DFT results

When the O 1s core level of Bi2O2S (Pnnm) is calculated with HSE06, the BE relative to the VBM is 527.68 eV.